Calculations on Sr2Pd4GaSb3 (space group P-4m2) with DFT (r2SCAN) yield a bandgap calculated with spin–orbit coupling (SOC) of 0.00 eV.
With DFT (r2SCAN), we obtain for Mg2Hf4Zr (space group Cmmm) a bandgap calculated with spin–orbit coupling (SOC) of 0.00 eV.
Calculations on indium monoantimonide-IV (space group No. 63) with hybrid DFT (HSE06) yield a bandgap calculated with spin–orbit coupling (SOC) of 0.00 eV. Measurements on InSb (ZnS type, F-43m) find a band gap of 0.17 eV (298 K).
With r2SCAN+rVV10, we obtain for CuAuTe (space group No. 12) a bandgap calculated with spin–orbit coupling (SOC) of 0.00 eV.
Calculations on PrSc11Al12N24 (space group No. 6) with hybrid DFT (HSE06) (remark: 4f levels left out) yield a bandgap calculated with spin–orbit coupling (SOC) of 3.94 eV.
Calculations on La5Sc4Au4 (space group No. 87) with DFT (r2SCAN) yield a bandgap calculated with spin–orbit coupling (SOC) of 0.00 eV.
With hybrid DFT (HSE06), we obtain for a configurationally random alloy of Ge1−xSnx (x = 0.111) (space group No. 227) a bandgap calculated with spin–orbit coupling (SOC) of 0.29 eV and a calculated bowing constant of the band gap of 2.41 eV.
Calculations on Ba12La8Ti8Nb7SbO60 (space group No. 156) with hybrid DFT (HSE06) yield a bandgap calculated with spin–orbit coupling (SOC) of 4.04 eV.
With DFT (r2SCAN), we obtain for Ta3Be2 (space group No. 127) a bandgap calculated with spin–orbit coupling (SOC) of 0.00 eV. As measured, it has a band gap of 0 eV (tetragonal, a metal, no gap).
With hybrid DFT (HSE06), we obtain for a configurationally random alloy of CdxZn1−xSe (x = 0.364) (space group No. 186) a bandgap calculated with spin–orbit coupling (SOC) of 1.96 eV and a calculated bowing constant of the band gap of 0.42 eV.
With DFT (r2SCAN), we obtain for Hf2V3P2 (space group No. 12) a bandgap calculated with spin–orbit coupling (SOC) of 0.00 eV.
Calculations on 1T-TiS2 (space group P-3m1) with hybrid DFT (HSE06) yield a bandgap calculated with spin–orbit coupling (SOC) of 0.59 eV. Experimentally, TiS2 (P-3m1) has an optical gap of 0.7 eV (C6, 298 K, Ti1+xS2, x near 0).
Calculations on Cs2Sn2Sb2Te (space group C2/m) with r2SCAN+rVV10 yield a bandgap calculated with spin–orbit coupling (SOC) of 0.00 eV.
With hybrid DFT (HSE06), we obtain for La2Ni4InSb3 (space group P-4m2) a bandgap calculated with spin–orbit coupling (SOC) of 0.00 eV.
With hybrid DFT (HSE06), we obtain for a random alloy of Ba0.754Sr0.246O (space group Fm-3m) a bandgap calculated with spin–orbit coupling (SOC) of 3.52 eV and a calculated bowing constant of the band gap of 0.78 eV.
With r2SCAN+rVV10, we obtain for CuSnOS (space group No. 129) a bandgap calculated with spin–orbit coupling (SOC) of 0.00 eV.